DFT results

## W18O53(O2) (P-1)
DFT (r2SCAN) results
energy separation between the highest and second-highest valence bands at the VBM k-point: 0.80 eV
minimum splitting between the top two valence bands near the VBM: 0.50 eV
magnitude of the exchange splitting of the valence band edge: 0.00 eV